MgLaIr<sub>2</sub>Ge<sub>2</sub> (space group No. 164) by DFT (PBEsol) -> density of electronic states g(E) within roughly 0.4 eV on either side of the Fermi level 0.480 states/eV per atom
ZrCrAl (space group No. 74) by r2SCAN meta-GGA -> N(E<sub>F</sub>) 0.58 per eV per atom
Mg<sub>2</sub>CrTaN<sub>4</sub> (space group No. 10), uniaxial strain ∥ [100]: +1.5% by DFT (PBEsol) -> largest atomic spin magnetic moment 2.437 μB, strain energy per atom 2.683 meV/atom, σ (uniaxial, tension positive) 5.973 GPa
HfTiCu<sub>4</sub>In<sub>2</sub> (space group No. 123) by DFT (PBEsol) -> electrical resistivity at 300 K 17.2 micro-ohm cm
Mn<sub>3</sub>In<sub>2</sub>F<sub>8</sub> (space group No. 12) by HSE06 hybrid DFT -> calculated minimum direct band gap 3.91 eV
PuRu<sub>2</sub>Si<sub>2</sub> (space group No. 69), +1.2% equibiaxial strain in (001) by PET-OMat-S (machine-learned potential) (remark: not the ground state) -> cell volume per atom 17.1 Å3/atom
Bi2OS2 (space group P4/nmm) by r²SCAN+rVV10 (remark: without LO-TO splitting) -> highest-frequency Γ mode without LO–TO splitting 483 cm^-1
BaSrAg<sub>2</sub>P<sub>2</sub> (space group No. 164) by r²SCAN + spin-orbit coupling (remark: The undoped crystal's own electrons and holes change the coefficient by 10 μV/K or more up to 10¹⁹ per cm³ at 600 K and up to 10¹⁹ at 900 K, and the second set's often at heavier doping and lower temperature too. Those values hang on the gap, and on giving electrons and holes the same relaxation time. r2SCAN usually makes a gap too narrow. HSE06 gives these bands a gap of 0.72 eV) -> intrinsic electrical conductivity divided by the relaxation time at 300 K 0.0024 ×10¹⁸ per Ω m s, intrinsic electrical conductivity divided by the relaxation time at 600 K 0.27 ×10¹⁸ per Ω m s, intrinsic electrical conductivity divided by the relaxation time at 900 K 1.6 ×10¹⁸ per Ω m s